Simulation summary

monoclinic ZrS2 (P21/m), evaluated at temperature T = 600 K
functional: r2SCAN
lattice thermal conductivity (a): 3.1 W/(m K)
lattice thermal conductivity (b): 5.1 W/(m K)
lattice thermal conductivity (c): 5.4 W/(m K)

monoclinic RbLuBeF6 (P21/m), evaluated at temperature T = 600 K
functional: r2SCAN
lattice thermal conductivity: 1.3 W/(m K)
isotopically pure lattice thermal conductivity: 1.3 W/(m K)
lattice thermal conductivity in 100 nm grains: 1.2 W/(m K)
lattice thermal diffusivity: 0.45 mm²/s
isochoric heat capacity: 2.92 MJ/(m³ K)
heat capacity weighted anharmonic linewidth percent of frequency: 7.9

cubic CuFeCr4Se8 (F-43m), evaluated at temperature T = 600 K
functional: r2SCAN
lattice thermal conductivity: 4.8 W/(m K)
isotopically pure lattice thermal conductivity: 4.8 W/(m K)
lattice thermal conductivity in 100 nm grains: 2.9 W/(m K)
lattice thermal diffusivity: 2.4 mm²/s
isochoric heat capacity: 2.00 MJ/(m³ K)
heat capacity weighted anharmonic linewidth percent of frequency: 1.8

monoclinic Ba2GeTe2Se2 (P21/m), evaluated at temperature T = 300 K
functional: r2SCAN+rVV10
lattice thermal conductivity: 0.92 W/(m K)
isotopically pure lattice thermal conductivity: 0.93 W/(m K)
lattice thermal conductivity in 100 nm grains: 0.72 W/(m K)
lattice thermal diffusivity: 0.77 mm²/s
isochoric heat capacity: 1.19 MJ/(m³ K)
heat capacity weighted anharmonic linewidth percent of frequency: 2.7

tetragonal ordered ZnSn0.5Ge0.5N2 (I-4), evaluated at temperature T = 300 K
functional: r2SCAN
lattice thermal conductivity (a): 45 W/(m K)
lattice thermal conductivity (b): 45 W/(m K)
lattice thermal conductivity (c): 47 W/(m K)

In2GaVO6 (R3), at 300 K
functional: r2SCAN+U
lattice thermal conductivity (a): 6.7 W/(m K)
lattice thermal conductivity (b): 6.7 W/(m K)
lattice thermal conductivity (c): 7.5 W/(m K)

orthorhombic Ba3GaS4Cl (Pnma), evaluated at temperature T = 300 K
functional: r2SCAN+rVV10
lattice thermal conductivity: 0.81 W/(m K)
isotopically pure lattice thermal conductivity: 0.82 W/(m K)
lattice thermal conductivity in 100 nm grains: 0.67 W/(m K)
lattice thermal diffusivity: 0.57 mm²/s
isochoric heat capacity: 1.42 MJ/(m³ K)
heat capacity weighted anharmonic linewidth percent of frequency: 4.0

triclinic NbP2S6 (P1), evaluated at temperature T = 600 K
functional: r2SCAN+rVV10
lattice thermal conductivity: 1.9 W/(m K)
isotopically pure lattice thermal conductivity: 1.9 W/(m K)
lattice thermal conductivity in 100 nm grains: 1.5 W/(m K)
lattice thermal diffusivity: 1.1 mm²/s
isochoric heat capacity: 1.78 MJ/(m³ K)
heat capacity weighted anharmonic linewidth percent of frequency: 3.5

orthorhombic MnAl2O4 (Imma), evaluated at temperature T = 300 K
functional: r2SCAN+U
lattice thermal conductivity (a): 15 W/(m K)
lattice thermal conductivity (b): 15 W/(m K)
lattice thermal conductivity (c): 15 W/(m K)

LaInO3 (P21/m), at 300 K
functional: r2SCAN
lattice thermal conductivity (a): 5.7 W/(m K)
lattice thermal conductivity (b): 8.7 W/(m K)
lattice thermal conductivity (c): 3.7 W/(m K)

tetragonal TiSnO4 (I-4m2), evaluated at temperature T = 600 K
functional: r2SCAN
lattice thermal conductivity (a): 5.3 W/(m K)
lattice thermal conductivity (b): 5.3 W/(m K)
lattice thermal conductivity (c): 2.8 W/(m K)

tetragonal Ga2Se5 (I4/m), evaluated at temperature T = 600 K
functional: r2SCAN+rVV10
lattice thermal conductivity (a): 1.4 W/(m K)
lattice thermal conductivity (b): 1.4 W/(m K)
lattice thermal conductivity (c): 2.4 W/(m K)